Formula  Symmetry  System  Method  Remark  Result
Sc2InN3  No. 71  -  r2SCAN  -  frequency of the lowest Γ-point optical mode (negative values denote imaginary frequencies) 141.4 1/cm; κl,avg (300 K) 15.80 W/mK; mean phonon thermal conductivity κph at 300 K, excluding phonon-isotope scattering 15.82 W/mK
AgPuTeSe  No. 12  -  r2SCAN+rVV10  -  enthalpy of formation -1.08 eV per atom
Hf2MnRh  No. 225  -  r2SCAN  -  minimum Hf–Mn interatomic distance 2.77 Å; minimum Hf–Rh interatomic distance 2.77 Å
RaAuAmSe3  Cmcm  -  r2SCAN+rVV10  -  abs(m_spin) on Am (SOC) 5.81 μ_B; total spin magnetization with SOC 5.86 μB per formula unit
CeOBr  No. 129  -  r2SCAN+rVV10  -  valence band effective density of states Nv at 300 K 6e+20 cm⁻³; separation of the two highest valence bands in the VBM spin channel 0.00 eV
Sc2Zr3N4  No. 164  -  r2SCAN  -  avg. imaginary dielectric constant from band-to-band transitions (800–2500 nm) 38.1; mean absorption cross section per unit volume of a small sphere in water at wavelengths from 700 to 1350 nm 8.8 μm² per μm³; mean absorption cross section per unit volume of a small sphere in water at wavelengths from 400 to 700 nm 25.6 μm² per μm³
Mg3Se2S  No. 71  conduction electrons  r2SCAN + SOC  -  S (900 K, doping 1e+18 cm⁻³) -590 uV/K; S (900 K, doping 1e+19 cm⁻³) -392 uV/K; S (900 K, doping 1e+20 cm⁻³) -203 uV/K; S (900 K, doping 1e+21 cm⁻³) -64 uV/K
LiBaNiF6  No. 9  -  HSE06  -  calculated E_gap 3.25 eV
Ba2FeTeO6  No. 12  -  r2SCAN+U  -  Bader volume averaged over Ba sites 22.7 Å3; Bader volume averaged over Fe sites 9.3 Å3; Bader volume averaged over Te sites 8.3 Å3; Bader volume averaged over O sites 13.4 Å3
Ga2SbP  No. 115  -  DD-PBE0  -  calculated E_gap 0.56 eV
InGa2Sb3  No. 9  300 K  r2SCAN+rVV10  -  phonon frequency below which 50% of the heat is carried 29 1/cm; phonon frequency below which 90% of the heat is carried 79 1/cm
BaAg2GeSe3S  No. 1  -  r2SCAN + SOC  The undoped crystal's own electrons and holes change the coefficient by 10 μV/K or more up to 10¹⁹ per cm³ at 900 K, and the second set's often at heavier doping and lower temperature too. Those values hang on the gap, and on giving electrons and holes the same relaxation time. r2SCAN usually makes a gap too narrow. HSE06 gives these bands a gap of 1.13 eV  intrinsic Seebeck coefficient at 300 K 38 uV/K; intrinsic Seebeck coefficient at 600 K -11 uV/K; intrinsic Seebeck coefficient at 900 K -13 uV/K